Simulation summary

- monoclinic IrNaCs₃O₄ (No. 15): DFT (r2SCAN) formation energy from the elements -1.38 eV per atom
- Tl2MnF6 (F-43m): DFT (r2SCAN) formation energy from the elements -2.31 eV per atom
- tetragonal InPd₇As₂ (No. 139): DFT (r2SCAN) formation energy from the elements -0.46 eV per atom
- tetragonal ZrRb₂ClI₄Br (No. 107): r2SCAN+rVV10+SOC formation energy from the elements -1.84 eV per atom
- hexagonal MgBa₃O₄ (No. 194): DFT (r2SCAN) formation energy from the elements -2.43 eV per atom
- tetragonal SnIn₂Mg₃ (No. 123): DFT (r2SCAN) formation energy from the elements -0.12 eV per atom
- NaSnP (P3m1): r2SCAN+rVV10 formation energy from the elements -0.39 eV per atom
- monoclinic Pu₂YCa₃N₆ (No. 12): DFT (r2SCAN) formation energy from the elements -1.48 eV per atom
- monoclinic TiFe₂Te₃ (No. 11): r2SCAN+rVV10 formation energy from the elements -0.40 eV per atom
- YZrCu2Ge2 (P-6m2): DFT (r2SCAN) formation energy from the elements -0.68 eV per atom
- monoclinic In₃Hg₂CdSb₃Se₃ (No. 8): hybrid DFT (HSE06) formation energy from the elements -0.35 eV per atom
- cubic Al₂Ni₆Y₃ (No. 229): DFT (r2SCAN) formation energy from the elements -0.53 eV per atom